{"formula": "Mg6Ga5N", "sg": "R-3c", "case": "neutral Ga vacancy (10-fold site), 24-atom cell", "xc": "HSE", "average DOS within approximately ±0.4 eV of the Fermi level [states/eV per atom]": 0.193}
{"formula": "Cd₄Cu₂S₅O", "sg": "C2/m, #12", "case": "P = 10 GPa", "xc": "v2-sregTM", "average DOS within approximately ±0.4 eV of the Fermi level [states/eV per atom]": 0.202}
{"formula": "CaPd₄O₈", "sg": "R3̄m, #166", "case": "+3% biaxial strain in (0001), no Poisson relaxation", "xc": "BEEF-vdW", "remark": "doubtful: the average over energy may be far from the value at the Fermi level itself, and can even change the other way", "average DOS within approximately ±0.4 eV of the Fermi level [states/eV per atom]": 0.720}
{"formula": "MgLaPd₂Ga", "sg": "I4̄m2, #119", "case": "germanium substituting for gallium, 1 out of 5", "xc": "HSE", "average DOS within approximately ±0.4 eV of the Fermi level [states/eV per atom]": 0.487}